{"compound": "cubic LiTl2AlCl6", "space_group": "Fm-3m, #225", "method": "DFT (PBEsol)", "unit cell volume [Å³]": 903.8, "number of atoms in the cell": 40, "volume per atom [Å³]": 22.60}
{"compound": "monoclinic Ta4NbW3C4", "space_group": "Pm, #6", "method": "MACE-MPA-0 (machine-learned potential)", "unit cell volume (Z = 1) [Å³]": 159.5}
{"compound": "orthorhombic ZnHfRuO6", "space_group": "P2_12_12_1, #19", "method": "r2SCAN+rVV10", "unit cell volume (36 atoms) [Å³]": 399.6}
{"compound": "cubic Zr4CN3", "space_group": "Pm-3m, #221", "method": "DFT (PBEsol)", "unit cell volume (Z = 1) [Å³]": 96.31}
{"compound": "In2Ga2PSb3", "space_group": "R3m", "method": "r2SCAN meta-GGA", "unit cell volume (hexagonal axes) [Å³]": 709.3, "number of atoms in the cell": 24}
{"compound": "Na3As", "space_group": "P63/mmc", "method": "PET-OMat-S (machine-learned potential)", "unit cell volume [Å³]": 204.0, "number of formula units Z": 2}
{"compound": "triclinic LiCuZnSnS2Se2", "space_group": "P1, #1", "method": "MACE-MPA-0 (machine-learned potential)", "unit cell volume (8 atoms) [Å³]": 181.3}
{"compound": "triclinic C26H26Br2CuN6O2S2", "space_group": "P-1, #2", "method": "r2SCAN+rVV10", "unit cell volume (65 atoms) [Å³]": 656.5}
{"compound": "Sr3Er2Ru12O36", "space_group": "P-3m1", "method": "r2SCAN meta-GGA", "unit cell volume (53 atoms) [Å³]": 697.5, "volume per atom [Å³]": 13.16}
{"compound": "rhombohedral Zr3N", "space_group": "R-3c, #167", "method": "AM05", "unit cell volume (hexagonal axes, 24 atoms) [Å³]": 423.9}
{"compound": "monoclinic Ca2LaTaO6", "space_group": "Pc, #7", "method": "r2SCAN meta-GGA", "unit cell volume (20 atoms) [Å³]": 272.8, "volume per atom [Å³]": 13.64}
{"compound": "tetragonal Os3AlSi2", "space_group": "P4/mmm, #123", "method": "r2SCAN meta-GGA", "unit cell volume (6 atoms) [Å³]": 77.28}
{"compound": "monoclinic NaLaHfZrO6", "space_group": "Cm, #8", "method": "r2SCAN meta-GGA", "unit cell volume (Z = 2) [Å³]": 267.9, "volume per atom [Å³]": 13.40}
{"compound": "cubic CePu2O4", "space_group": "Fd-3m, #227", "method": "r2SCAN+U", "unit cell volume [Å³]": 1009, "number of formula units Z": 8}
{"compound": "tetragonal Ga2SiSe", "space_group": "I-42d, #122", "method": "HSE06 hybrid DFT", "unit cell volume [Å³]": 373.7, "number of atoms in the cell": 16}
{"compound": "orthorhombic InPS4", "space_group": "I222, #23", "method": "rev-vdW-DF2", "unit cell volume (12 atoms) [Å³]": 306.5, "volume per atom [Å³]": 25.54}
{"compound": "monoclinic In3GaS4", "space_group": "Cm, #8", "method": "PET-OMat-S+D3(BJ) (machine-learned potential)", "unit cell volume (16 atoms) [Å³]": 400.7}
{"compound": "monoclinic Sc3Hf4N8", "space_group": "C2/m, #12", "method": "r2SCAN meta-GGA", "unit cell volume [Å³]": 363.9, "number of atoms in the cell": 30}
{"compound": "rhombohedral ScInN2", "space_group": "R-3m, #166", "method": "PET-OMat-S+D3(BJ) (machine-learned potential)", "unit cell volume (hexagonal axes, 12 atoms) [Å³]": 143.5}
{"compound": "orthorhombic LaNb3O9", "space_group": "Pna2_1, #33", "method": "r2SCAN meta-GGA", "unit cell volume (Z = 4) [Å³]": 634.4}
{"compound": "monoclinic GeTiO3", "space_group": "P2_1/m, #11", "method": "r2SCAN+rVV10", "unit cell volume (Z = 2) [Å³]": 132.7}
{"compound": "Cd2Mg3ZnO6", "space_group": "P1", "method": "r2SCAN meta-GGA", "unit cell volume (Z = 1) [Å³]": 157.4}
{"compound": "ScHf3C2Se2", "space_group": "P3m1", "method": "DFT (PBEsol)", "unit cell volume [Å³]": 124.1, "number of atoms in the cell": 8}
{"compound": "triclinic Li10Be2O7", "space_group": "P-1, #2", "method": "DFT (PBE)", "unit cell volume [Å³]": 158.8, "number of formula units Z": 1, "volume per atom [Å³]": 8.360}
{"compound": "orthorhombic TaCuAl", "space_group": "Imma, #74", "method": "r2SCAN+rVV10", "unit cell volume [Å³]": 170.5, "number of formula units Z": 4, "volume per atom [Å³]": 14.21}
{"compound": "Sn3Ge2Si", "space_group": "I-4m2", "method": "r2SCAN meta-GGA", "unit cell volume [Å³]": 338.7, "number of formula units Z": 2}
{"compound": "tetragonal Ra2FeO4", "space_group": "I4/mmm, #139", "method": "r2SCAN meta-GGA", "unit cell volume [Å³]": 223.9, "number of formula units Z": 2, "volume per atom [Å³]": 15.99}
{"compound": "monoclinic CaMgHg2Zn3S7", "space_group": "Cm, #8", "method": "DFT (PBEsol)", "unit cell volume [Å³]": 635.8, "number of formula units Z": 2, "volume per atom [Å³]": 22.71}
{"compound": "tetragonal Lu2IrCo", "space_group": "P4/mmm, #123", "method": "revTPSS", "remark": "doubtful: the cell may not be fully relaxed", "unit cell volume (4 atoms) [Å³]": 64.68, "volume per atom [Å³]": 16.17}
{"compound": "trigonal Co", "space_group": "P-3m1, #164", "method": "DFT (PBE)", "unit cell volume (5 atoms) [Å³]": 54.45}
{"compound": "tetragonal CeNH", "space_group": "P4/nmm, #129", "method": "r2SCAN meta-GGA", "unit cell volume [Å³]": 86.04, "number of atoms in the cell": 6}
{"compound": "hexagonal Pt2NbAl", "space_group": "P6_3/mmc, #194", "method": "r2SCAN meta-GGA", "unit cell volume (8 atoms) [Å³]": 130.2}